Computed values

At the r²SCAN level, Li4PtCrO6 (C2) shows a magnetization M of 0.2 μB/atom. At the r²SCAN+rVV10 level, Ga(010) on TiSi2(010) (C54 structure) shows a reversible work per unit area to separate the interface into two free surfaces of 2.05 J m⁻², a W_adh (upper limit 2 × metal surface energy) of 2.05 J m⁻² and an equilibrium interface separation deq of 1.49 angstrom. At the r²SCAN level, PtTe(10-10) surface (P6_3/mmc) (3.7 Å film) shows a specific surface energy of 0.3 J m⁻². According to r²SCAN, KCuRe2O8 (P-3) has an electric field gradient Vzz at K of -2.13 ×10²¹ V/m², a K quadrupolar asymmetry parameter ηQ of 0.00, a size of the K NMR quadrupolar coupling CQ of 3.10 MHz, a position of the highest-frequency peak in the potassium NQR spectrum of 1.55 MHz, an electric field gradient Vzz at Cu of -0.44 ×10²¹ V/m² and a Cu quadrupolar asymmetry parameter ηQ of 0.00. According to HSE, Sc7BBr12 (R-3) has a calculated minimum direct band gap of 0.85 eV. At the r²SCAN level, TaAu5 (C2/m) shows an electronic density of states at the Fermi level N(EF) of 0.42 per eV per atom. According to r²SCAN+U, Fe3O2F4 (C2) has an elastic stiffness C46 of 10.1 GPa. At the r²SCAN+rVV10 level, an As(0001) contact to 1L-MoSi2N4 shows a work of separation without relaxation of 0.262 J m⁻², an interfacial separation d_int of 3.43 angstrom, a contact work function of 4.58 eV and an E_vac(with sheet) − E_vac(without sheet) of -0.211 eV. At the HSE level, Na3PaGe2Se6 (C2/m) shows a calculated electronic band gap of 2.0 eV. At the r²SCAN+U level, SrCo2(PO4)2 (P-1) shows a VB1–VB2 splitting in the spin channel of the VBM of 0.05 eV and an energy separation between the spin-up and spin-down valence-band maxima of 0.20 eV. At the r²SCAN level, Sr5Sn2Bi (I4/mcm) shows a number of electrons outside the atoms per formula unit of 0.35. At the r²SCAN+SOC level, the (11-20) surface of Sr2MgZn (R3m) (4.7 Å film) shows an electronic density of states near the Fermi level (within about 0.2 eV) of 1.014 states/eV per atom. According to r²SCAN, Ti2P (P-62m) has a ratio of absorption cross-section to particle volume for a small sphere suspended in water at wavelengths of 400 to 700 nm of 17 μm²/μm³ and a ratio of absorption cross-section to particle volume for a small sphere suspended in water at wavelengths of 700 to 1350 nm of 3.1 μm²/μm³. At the r²SCAN+rVV10 with HSE06 band edges level, tetragonal SnO2(100) with a trirutile Bi2MgO6(100) overlayer shows a VBO (Bi2MgO6 − SnO2) of -0.04 eV and a CBO (Bi2MgO6 − SnO2) of -1.82 eV. According to r²SCAN + spin-orbit coupling, electron carriers in Sr3La4O9 (Cc) has a peak thermoelectric power factor per relaxation time at 300 K of 5.5 ×10¹⁰ W/(m K² s), a peak thermoelectric power factor per relaxation time at 600 K of 11 ×10¹⁰ W/(m K² s) and a peak thermoelectric power factor per relaxation time at 900 K of 13 ×10¹⁰ W/(m K² s). According to r²SCAN, La5AuGa2 (I4/mcm) has an electronic density of states at the Fermi level N(EF) of 0.92 per eV per atom. According to r²SCAN+rVV10, In2BiTe (R-3m) has an equilibrium crystal shape (ECS) elongation of 1, an ECS flatness of 1.01, an area-averaged γ of the equilibrium crystal shape (ECS) of 0.41 J m⁻² and a nanoparticle formation energy (size 5 nm) of -0.086 eV/atom. At the r²SCAN+rVV10 level, Cu2MgSnTe4 (I-4) shows a centroid of the occupied Te 5s PDOS (E_VBM = 0) of -11.65 eV, an occupation n_5p per Te atom of 4.7 and a centroid of the occupied Te 5p PDOS (E_VBM = 0) of -3.10 eV. At the r²SCAN level, Sc7Ni3 (P6_3mc) shows a ρλ figure of merit along the worst transport axis of 31.8 ×10⁻¹⁶ Ω m² and a degree of transport spin polarisation of 13 %. According to HSE, Ni2HfO3(O2) (Pnnm) has a calculated minimum direct band gap of 4.30 eV and a mass density of 7.99 g/cm³. According to r²SCAN, IrRhPt10 (C2/m) (+3% biaxial strain in the (001) plane) has a wavenumber of the lowest-lying optical phonon at the Brillouin zone centre (negative if imaginary) of 75.89 cm-1. According to r²SCAN+U, CeHfF7 (P2_1) has an average QTAIM charge of Ce of 2.42 e, an average QTAIM charge of Hf of 2.94 e and an average QTAIM charge of F of -0.77 e. According to r²SCAN+rVV10, SrCa(SO4)2 (Amm2) has a mass density of 3.30 g/cm³, a decomposition energy ΔEd (compound minus competing phases) of 23 meV per atom and an atomization energy per atom of 5.20 eV/atom. At the r²SCAN level, Li3P7 (P2_12_12_1) shows a highest lattice vibrational frequency of 485 cm-1, an ωLO,max at Γ of 485 cm-1, an average phonon frequency of 278 cm-1, a Debye temperature from the mean phonon frequency of 532 K, a largest phonon DOS gap of 44 cm-1 and a ZPE of 51.6 meV per atom.